Calculated properties

We ran r²SCAN on Hg$_2$K$_3$SbO$_6$ in C2/m, no. 12 and found that its mean Bader charge (K) is 0.84 e, its mean Bader charge (Hg) is 0.93 e, its mean Bader charge (Sb) is 2.93 e and its mean Bader charge (O) is -1.22 e. We ran r²SCAN on lithium dihydrogen phosphate in Pna2$_1$, no. 33 and found that its mean Bader charge (Li) is 0.91 e, its mean Bader charge (H) is 0.67 e, its mean Bader charge (P) is 3.88 e and its mean Bader charge (O) is -1.53 e. We ran r²SCAN on manganese selenide in Amm2, no. 38 and found that its mean Bader charge (Mn) is 1.10 e and its mean Bader charge (Se) is -1.10 e. When La3Ni2In4 in C2/m is calculated with r²SCAN, the mean Bader charge (La) is 1.38 e, the mean Bader charge (Ni) is -0.84 e and the mean Bader charge (In) is -0.62 e. When CoZr$_3$Ge$_2$ in Pnma, no. 62 is calculated with r²SCAN, the mean Bader charge (Zr) is 1.40 e, the mean Bader charge (Co) is -1.08 e and the mean Bader charge (Ge) is -1.56 e. We ran r²SCAN on V3CrAl in C2/m and found that its mean Bader charge (V) is 0.18 e, its mean Bader charge (Cr) is -0.42 e and its mean Bader charge (Al) is -0.11 e. When Rh$_4$ScCa in F$\bar{4}$3m, no. 216 is calculated with r²SCAN, the mean Bader charge (Ca) is 1.32 e, the mean Bader charge (Sc) is 1.63 e and the mean Bader charge (Rh) is -0.74 e. We ran r2SCAN+rVV10 on Cs2TlSn2Br7 in I4/mmm and found that its mean Bader charge (Cs) is 0.87 e, its mean Bader charge (Tl) is 0.81 e, its mean Bader charge (Sn) is 1.17 e and its mean Bader charge (Br) is -0.70 e. When Ca2Y3NpN6 in C2/m is calculated with r²SCAN, the mean Bader charge (Ca) is 1.45 e, the mean Bader charge (Y) is 1.97 e, the mean Bader charge (Np) is 2.17 e and the mean Bader charge (N) is -1.83 e. When magnesium dodecaboride in Fm$\bar{3}$m, no. 225 is calculated with r²SCAN, the mean Bader charge (Mg) is 1.74 e and the mean Bader charge (B) is -0.15 e. We ran r²SCAN on Mn4Pt15Ga in P4/mmm and found that its mean Bader charge (Mn) is 1.13 e, its mean Bader charge (Pt) is -0.37 e and its mean Bader charge (Ga) is 1.00 e. We ran r²SCAN on ScHfPt4Al2 in P-6m2 and found that its mean Bader charge (Sc) is 1.73 e, its mean Bader charge (Hf) is 1.96 e, its mean Bader charge (Pt) is -1.92 e and its mean Bader charge (Al) is 2.01 e. We ran r²SCAN on Al$_5$Ni$_2$Ca in Immm, no. 71 and found that its mean Bader charge (Ca) is 1.39 e, its mean Bader charge (Ni) is -3.67 e and its mean Bader charge (Al) is 1.19 e. When Pd$_2$Sc in C2/m, no. 12 is calculated with r²SCAN, the mean Bader charge (Sc) is 1.62 e and the mean Bader charge (Pd) is -0.81 e. We ran r2SCAN+rVV10 on C$_{12}$H$_{20}$N$_4$O$_2$ in P$\bar{1}$, no. 2 and found that its mean Bader charge (C) is 0.42 e, its mean Bader charge (H) is 0.08 e, its mean Bader charge (O) is -1.22 e and its mean Bader charge (N) is -1.05 e. When PtPd$_4$Zr in Cmmm, no. 65 is calculated with r²SCAN, the mean Bader charge (Zr) is 1.88 e, the mean Bader charge (Pd) is -0.27 e and the mean Bader charge (Pt) is -0.79 e. We ran r²SCAN on IrAlSr$_2$O$_6$ in Fm$\bar{3}$m, no. 225 and found that its mean Bader charge (Sr) is 1.63 e, its mean Bader charge (Al) is 2.61 e, its mean Bader charge (Ir) is 2.01 e and its mean Bader charge (O) is -1.31 e. We ran r2SCAN+U on NpIn$_3$Cl$_7$ in Cm, no. 8 and found that its mean Bader charge (In) is 0.82 e, its mean Bader charge (Np) is 2.36 e and its mean Bader charge (Cl) is -0.69 e. We ran r²SCAN on NaPmS2 in R-3m and found that its mean Bader charge (Na) is 0.87 e, its mean Bader charge (Pm) is 1.95 e and its mean Bader charge (S) is -1.41 e. We ran r2SCAN+rVV10 on C$_{17}$H$_{11}$AuClN$_5$Pt in Cmc2$_1$, no. 36 and found that its mean Bader charge (Pt) is 0.82 e, its mean Bader charge (Au) is 0.50 e, its mean Bader charge (C) is 0.27 e, its mean Bader charge (N) is -1.34 e, its mean Bader charge (H) is 0.12 e and its mean Bader charge (Cl) is -0.56 e. When AuRbCs$_3$ in Cmcm, no. 63 is calculated with r2SCAN+rVV10, the mean Bader charge (Cs) is 0.45 e, the mean Bader charge (Rb) is -0.28 e and the mean Bader charge (Au) is -1.08 e. We ran r²SCAN on AlCo$_2$Y$_2$ in C2/c, no. 15 and found that its mean Bader charge (Y) is 1.50 e, its mean Bader charge (Co) is -1.65 e and its mean Bader charge (Al) is 0.30 e. When MnSO$_4$F in P$\bar{1}$, no. 2 is calculated with r2SCAN+U, the mean Bader charge (Mn) is 2.01 e, the mean Bader charge (S) is 4.12 e, the mean Bader charge (O) is -1.36 e and the mean Bader charge (F) is -0.70 e. When BaCmCl$_5$ in C2/c, no. 15 is calculated with r2SCAN+rVV10, the mean Bader charge (Ba) is 1.64 e, the mean Bader charge (Cm) is 2.08 e and the mean Bader charge (Cl) is -0.74 e. We ran r²SCAN on CuCaGe in P$\bar{6}$m2, no. 187 and found that its mean Bader charge (Ca) is 1.40 e, its mean Bader charge (Cu) is -0.43 e and its mean Bader charge (Ge) is -0.97 e. When titanium oxysulfate in C2/c, no. 15 is calculated with r²SCAN, the mean Bader charge (Ti) is 2.40 e, the mean Bader charge (S) is 4.14 e and the mean Bader charge (O) is -1.31 e. When LaMgPtAu in R3m is calculated with r²SCAN, the mean Bader charge (La) is 1.61 e, the mean Bader charge (Mg) is 1.54 e, the mean Bader charge (Pt) is -1.79 e and the mean Bader charge (Au) is -1.36 e. When Al$_{12}$MnMg$_{16}$ in Cm, no. 8 is calculated with r²SCAN, the mean Bader charge (Mg) is 1.39 e, the mean Bader charge (Mn) is -0.88 e and the mean Bader charge (Al) is -1.78 e. When C$_{16}$H$_{14}$O$_7$ in P$\bar{1}$, no. 2 is calculated with r2SCAN+rVV10, the mean Bader charge (C) is 0.45 e, the mean Bader charge (H) is 0.08 e and the mean Bader charge (O) is -1.18 e. When Rb2Si3B2O10 in Fdd2 is calculated with r²SCAN, the mean Bader charge (Rb) is 0.90 e, the mean Bader charge (Si) is 3.33 e, the mean Bader charge (B) is 2.45 e and the mean Bader charge (O) is -1.67 e. We ran r²SCAN on AgNiZr$_4$ in P4/mcc, no. 124 and found that its mean Bader charge (Zr) is 0.72 e, its mean Bader charge (Ni) is -1.65 e and its mean Bader charge (Ag) is -1.25 e. We ran r2SCAN+rVV10 on C$_{15}$H$_{10}$F$_2$N$_2$O$_5$ in Pc, no. 7 and found that its mean Bader charge (C) is 0.37 e, its mean Bader charge (H) is 0.13 e, its mean Bader charge (O) is -0.92 e, its mean Bader charge (N) is -0.48 e and its mean Bader charge (F) is -0.68 e.